AcAu2Si2 (I4/mmm), element: Au by PBEsol, harmonic => root-mean-square displacement of Au along one axis at 298 K by PBEsol 0.091 Å